Formula  Space group  Method  Result
ordered AgAlSn1.5Ge0.5S4  P21  r²SCAN+rVV10  unit-cell volume 730.9 Å³; number of atoms in the cell 32
PtAu2  P-3m1  EAM (force field)  unit cell volume (3 atoms) 49.18 Å³